{"formula": "Cd3MgSSe3", "sg": "Pm", "xc": "HISS", "volume of the conventional unit cell [Å³]": 215.8, "number of formula units Z": 1}
{"formula": "SnTi2CGe2", "sg": "P3m1", "xc": "rev-vdW-DF2", "volume of the conventional unit cell (Z = 1) [Å³]": 113.5, "volume per atom [Å³]": 18.92}
{"formula": "La₂BiO₄Br", "sg": "#99", "xc": "r2SCAN", "volume of the conventional unit cell (Z = 1) [Å³]": 154.9}
{"formula": "rock-salt titanium nitride", "xc": "RPBE", "volume of the conventional unit cell (8 atoms) [Å³]": 78.22, "volume per atom [Å³]": 9.778}